Calculated properties

r²SCAN+rVV10 gives C3Sb4 [No. 2] a total spin moment of 0.00 μB per formula unit.

r²SCAN predicts that Sr4Zn2Sn3N8 [No. 164] has a net magnetic moment per formula unit of 0.00 μB.

r²SCAN+rVV10 predicts that KNa2PO4 [No. 121] has a total magnetic moment per formula unit of 0.00 μB.

r²SCAN+rVV10 predicts that SrAlSiN3 [No. 31] has a net moment of 0.00 μB/formula unit.

rSCAN predicts that Li2CrTe2 [No. 115] (remark: another spin order may be lower) has a magnetic moment of 4.0 μB/formula unit.

LDA gives Ru2Co3PtAl6 [No. 123] a net moment of 0.00 μB/formula unit.

r²SCAN+rVV10 gives SnPSeS2 [Pc] a magnetic moment of 0.00 μB/formula unit.

r²SCAN gives Mn2Pd2Al [No. 139] a total spin moment of 0.00 μB per formula unit.

r²SCAN predicts that AuCd [I213] has a magnetic moment per formula unit of 0.00 μB.

r²SCAN+rVV10 gives RbGaTe2 [C2/c] a magnetic moment of 0.00 μB/formula unit.

LDA+U predicts that Sb2RuFeO6 [No. 25] (remark: doubtful; another spin order may be lower) has a net moment of 3.17 μB/formula unit.

HSE06 predicts that VO2 [Pbcn] has a total spin moment of 1.00 μB per formula unit.

GGA-PBE predicts that Nb3Co3Ge2Si [P-62m] (remark: doubtful; another spin order may be lower) has a net moment per formula unit of 1.63 μB.

r²SCAN+rVV10 predicts that MgAs2 [No. 98] has a total magnetic moment of 0.00 μB/formula unit.

r²SCAN predicts that Sc5TlGa2 [No. 140] (remark: the magnetic order is undecided) has a total spin moment of 1.42 μB per formula unit.

r²SCAN+rVV10 predicts that zinc germanium phosphide (ZnGeP2) [No. 115] has a magnetic moment of 0.00 μB per formula unit.

PBEsol+SOC predicts that L12 Fe3Ga [Pm-3m] has a magnetic moment of 6.85 μB/formula unit.

r²SCAN+rVV10 predicts that BeInAlS4 [I-4] has a net magnetic moment per formula unit of 0.00 μB.

r²SCAN predicts that Sr2OsRhO6 [R-3] (remark: another spin order may be lower) has a magnetic moment of 2.99 μB per formula unit.

r²SCAN+rVV10 gives LiAg2P3S9 [No. 12] a magnetic moment per formula unit of 0.00 μB.

r²SCAN+rVV10 gives Cs2TlRuCl6 [No. 225] a total magnetic moment of 1.0 μB/formula unit.

r²SCAN gives PdCoNi4 [No. 47] (remark: another spin order may be lower) a net moment of 5.12 μB/formula unit.

GGA-PBEsol gives Cu2Fe2Co2Sn3Ge [No. 25] (remark: another spin order may be lower) a magnetic moment of 2.47 μB/formula unit.

r²SCAN predicts that MnCoVO4 [C2/m] (remark: another spin order may be lower) has a net moment of 2.00 μB per formula unit.